With LAK, we obtain for InNd₄S₉Sb (space group P4₃2₁2, #96) a cell volume of 3041 Å³, a number of formula units Z of 8 and a volume per atom of 25.34 Å³. Calculations on AgLi₃ (space group Fm3̄m, #225) with GGA-PBE yield a cell volume of 270.7 Å³ and a number of formula units Z of 4. With r²SCAN, we obtain for C₃HfTi₂ (space group I4/mmm, #139) a cell volume of 132.2 Å³, a number of formula units Z of 2 and a volume per atom of 11.02 Å³. Calculations on In6WO12 (space group R-3) with GGA-PBEsol yield a cell volume (hexagonal axes, 57 atoms) of 702.2 Å³ and a volume per atom of 12.32 Å³. Calculations on KZnH3 (space group Pnma) with r²SCAN yield a cell volume (Z = 4) of 310.6 Å³. Calculations on CoCr₄O₈Zn (space group F4̄3m, #216) with r2SCAN+U yield a cell volume (Z = 4) of 579.6 Å³. Calculations on SSe₂Sn₃Te₃ (space group P1, #1) with rVV10 yield a cell volume of 261.6 Å³, a number of atoms in the cell of 9 and a volume per atom of 29.07 Å³. Calculations on CdHg2ZnTeS3 (space group Cm) with r²SCAN yield a cell volume of 421.2 Å³ and a number of formula units Z of 2. With GGA-PBE, we obtain for BiCl₉Na₃Sb (space group P3m1, #156) a cell volume (14 atoms) of 502.3 Å³. With GGA-PBE, we obtain for BMn₉ReRu₃ (space group P6₃/mmc, #194) a cell volume of 385.3 Å³ and a number of atoms in the cell of 28. With r²SCAN, we obtain for BaISi (space group I4₁/a, #88) a cell volume (48 atoms) of 1924 Å³. With r²SCAN, we obtain for Co3Ni2 (space group R-3m) a cell volume (hexagonal axes, 15 atoms) of 159.8 Å³. Calculations on K3NiF5 (space group P4/mbm) with PBE+U yield a cell volume (18 atoms) of 320.9 Å³ and a volume per atom of 17.83 Å³. Calculations on Pt5Al6 (space group Immm) with TM yield a cell volume (Z = 2) of 327.2 Å³ and a volume per atom of 14.87 Å³. With r²SCAN, we obtain for Na₂S₄O₆·2H₂O (space group C2, #5) a cell volume of 479.5 Å³ and a number of formula units Z of 2. With rigid-ion Morse (force field), we obtain for MgO₆Sr₅ (space group C2/m, #12) a cell volume (Z = 2) of 378.8 Å³ and a volume per atom of 15.78 Å³. With SevenNet-0 (machine-learned potential), we obtain for Mn4N (space group Pm-3m) a cell volume of 52.50 Å³ and a number of formula units Z of 1. Calculations on CrIr₃ (space group Pm3̄m, #221) with r²SCAN yield a cell volume of 55.13 Å³ and a number of atoms in the cell of 4. Calculations on ClHgO₄Tc (space group C2/m, #12) with r2SCAN+rVV10 yield a cell volume (Z = 4) of 525.6 Å³ and a volume per atom of 18.77 Å³. With r2SCAN+rVV10, we obtain for OSn (space group Pbca, #61) a cell volume of 304.2 Å³, a number of formula units Z of 8 and a volume per atom of 19.01 Å³. With r2SCAN+rVV10, we obtain for BaO₇W₂ (space group P2₁/c, #14) a cell volume (Z = 4) of 530.8 Å³. Calculations on AsGa₃Sb₂ (space group P4̄m2, #115) with GGA-PBEsol yield a cell volume (Z = 2) of 318.4 Å³. Calculations on ClLiNa₂O (space group P4/mmm, #123) with r²SCAN yield a cell volume (5 atoms) of 77.28 Å³ and a volume per atom of 15.46 Å³. Calculations on CuNbS₂ (space group R3m, #160) with optB86b-vdW yield a cell volume (hexagonal axes, 12 atoms) of 195.8 Å³. Calculations on MgAl2O4 (space group Cmcm) with r²SCAN yield a cell volume (Z = 4) of 238.6 Å³. With r²SCAN, we obtain for N₅Zr₆ (space group C2/m, #12) a cell volume (22 atoms) of 290.4 Å³. With SevenNet-0 (machine-learned potential), we obtain for cubic InN a cell volume (8 atoms) of 129.5 Å³. With CHGNet 0.3.0 (machine-learned potential), we obtain for NiO₄W (space group P2₁/c, #14) a cell volume (Z = 2) of 137.1 Å³ and a volume per atom of 11.43 Å³. With SevenNet-l3i5 (machine-learned potential), we obtain for Al₂BLa (space group P6₂22, #180) a cell volume (Z = 3) of 223.5 Å³. Calculations on Mg4ReGa (space group F-43m) with AM05 yield a cell volume of 430.7 Å³ and a number of formula units Z of 4. Calculations on AlAs₂TiTl (space group P4̄m2, #115) with PET-OMat-S (machine-learned potential) yield a cell volume of 132.5 Å³ and a number of formula units Z of 1. Calculations on ordered InTe₀.₂₅Se₀.₅S₀.₂₅ (space group P3m1, #156) with PBE+D3(BJ) yield a cell volume of 238.2 Å³ and a number of atoms in the cell of 8.